DFT results

compound & space group & theory & remark & result \\
\hline
K2FeZrSe4 & P2/m & DFT (r2SCAN) & - & magnetic moment per formula unit 0.00 μB \\
tetragonal MnAg₃ & P4/nmm, no. 129 & MS-B86bl & other calculations of this phase find no net moment & total spin moment 3.83 μB per formula unit \\
orthorhombic MnAg₂Zn₄ & Cmmm, no. 65 & DFT (r2SCAN) & - & net moment per formula unit 3.82 μB \\
Zr6ZnBi2 & P-62m & DFT (r2SCAN) & - & total spin moment 0.00 μB per formula unit \\
Au3Al(NO2)4(NO3)16 & P-1 & HSE06+D3 & - & net moment 0.00 μB per formula unit \\
orthorhombic HfCrSi & Pnma, no. 62 & DFT (r2SCAN) & - & total magnetic moment 0.00 μB per formula unit \\
monoclinic Ni₂FeTe₆ & C2/m, no. 12 & r²SCAN+rVV10 & - & net moment 0.00 μB/formula unit \\
triclinic Tl₂NiPu₃O₁₂ & P-1, no. 2 & r²SCAN+U & - & magnetic moment 6.00 μB/formula unit \\
NbNi14Si & P4/mmm & DFT (r2SCAN) & - & total magnetic moment 0.00 μB per formula unit \\
hexagonal Mn₃CoRuGe₃ & P6₃22, no. 182 & DFT-PBEsol & another spin order may be lower & net magnetic moment 9.40 μB/formula unit \\
rhombohedral NiMn₂SnO₆ & R3, no. 146 & DFT-PBE & another spin order may be lower & magnetic moment 6.0 μB per formula unit \\
cubic ZrVF₆ & Fm-3m, no. 225 & DFT (r2SCAN) & - & total magnetic moment 0.00 μB per formula unit \\
monoclinic Cd₂At₂IO₉(IO₃) & P2₁, no. 4 & r²SCAN+rVV10 & - & magnetic moment per formula unit 0.00 μB \\
monoclinic Sn₃S₂Cl₂ & C2/m, no. 12 & optB86b-vdW & - & net moment 0.00 μB per formula unit \\
rhombohedral NaFeSe₃ & R-3, no. 148 & hybrid DFT (HSE06) & - & total magnetic moment 0.04 μB per formula unit \\
triclinic Na₆P₄O₁₀·4H₂O & P-1, no. 2 & r²SCAN+rVV10 & - & magnetic moment 0.00 μB per formula unit \\
monoclinic FeCo₂Pd₅ & Pm, no. 6 & DFT (r2SCAN) & another spin order may be lower & total magnetic moment per formula unit 8.65 μB \\
PbS & Pm-3m & DFT (r2SCAN) & - & magnetic moment per formula unit 0.00 μB \\
tetragonal TlPb₂Se₆ & I4/mcm, no. 140 & r²SCAN+rVV10 & - & magnetic moment per formula unit 0.00 μB \\
Hf3SnC & Cmcm & DFT-PBEsol & - & net magnetic moment 0.00 μB per formula unit \\
tetragonal TcFe₂Pd₅ & I4/mmm, no. 139 & DFT (r2SCAN) & - & magnetic moment per formula unit 0.00 μB \\
monoclinic Zn₂Al₂PN₅ & P2₁, no. 4 & r²SCAN+rVV10 & - & total magnetic moment per formula unit 0.00 μB \\
L10 CoPt & P4/mmm, no. 123 & DFT-PBE & - & total magnetic moment 2.29 μB per formula unit \\
trigonal Tl₂TeO₆ & P321, no. 150 & r²SCAN+rVV10 & - & magnetic moment 0.00 μB/formula unit \\